At the AMSET without the carriers' screening of phonons (r2SCAN's bands fitted to HSE06's, with spin-orbit coupling) level, Ag2CdGeS4 (space group Pmn21) (temperature: 900, bands: hse06, carriers: holes, doping: 19) shows a hole mobility at 900 K (AMSET) of 3 cm²/Vs, a hole mobility μ_h at 900 K along the second-highest-mobility axis (AMSET) of 2 cm²/Vs, a fraction of hole scattering due to polar phonons in the pure crystal at 900 K of 90 %, a hole POP scattering rate at 900 K (undoped crystal) of 384.5 per ps, a μ_p from AMSET at 900 K and 10¹⁹ holes/cm³ of 3 cm²/Vs and an AMSET electrical conductivity at 900 K for a hole concentration of 10¹⁹ cm⁻³ of 4 S/cm.